DFT results

## BaCdOTe in #186
r2SCAN+rVV10 results
NN Cd–O separation: 2.12 Å
NN Ba–O separation: 2.62 Å
NN Cd–Te separation: 2.82 Å